{"compound": "amorphous O75W25", "system": "Cl in an interstitial position", "method": "hybrid DFT (HSE06)", "remark": "this method failed its lab check; a learned potential made the glass", "σ of ε(+1/0) − E_VBM over sites [eV]": 0.12, "σ of ε(0/-1) − E_VBM over sites [eV]": 0.23, "σ of ε(+1/-1) − E_VBM over sites [eV]": 0.13}
{"compound": "CaScSb", "space_group": "P4/nmm", "method": "r²SCAN+rVV10", "electronic density of states at the Fermi level N(E_F) [per eV per atom]": 0.24}
{"compound": "Tl2CdBr3F", "space_group": "Immm", "method": "r²SCAN+rVV10", "Br 4p orbital occupancy per atom": 5.5, "mean energy of the filled bromine 4p states measured from the valence band edge [eV]": -1.74, "F 2p orbital occupancy per atom": 5.8, "mean energy of the filled fluorine 2p states measured from the valence band edge [eV]": -3.04}
{"compound": "tetragonal potassium niobate", "system": "-4.5% uniaxial strain along [001], other dimensions held", "method": "PET-MAD-S 1.6 (machine-learned potential)", "lowest zone-center optical phonon frequency (negative if imaginary) [cm⁻¹]": -182.1}
{"compound": "Ca4AlSn3", "space_group": "C2/c", "system": "Na substituting for Ca, 1 in 16", "method": "hybrid DFT (HSE06)", "remark": "doubtful", "substitution energy E_sub [eV]": 0.9}
{"compound": "NbNiIr", "space_group": "P63/mmc", "method": "DFT (r2SCAN)", "ε′(633 nm)": 13, "imaginary part of the relative permittivity at 633 nm": 20}
{"compound": "cubic ThO2(110)/tetragonal Ba2ZnN2(001) stack, coincidence cell 3", "method": "r²SCAN+rVV10", "W_sep [J/m²]": 1.02, "smallest cross-interface atomic separation [Å]": 2.35, "interface dipole [eV]": 1.80}
{"compound": "Sr5Ga", "space_group": "P4/mmm", "method": "DFT (r2SCAN)", "V_zz at the Ga nucleus [×10²¹ V/m²]": -2.96, "η of the EFG at Ga": 0.00, "magnitude of e²qQ/h at the Ga site [MHz]": 12.3, "frequency of the uppermost Ga NQR line [MHz]": 6.13}